First-principles data

germania (GeO2) [Cc, No. 9], (010) surface, 8.9 Å thin film | PBEsol (remark: doubtful: the cell isn't fully relaxed) | surface ionization energy: 8.24 eV
NbS2Br2 [C2/m], (001) surface | r2SCAN+rVV10 | surface ionization energy: 5.82 eV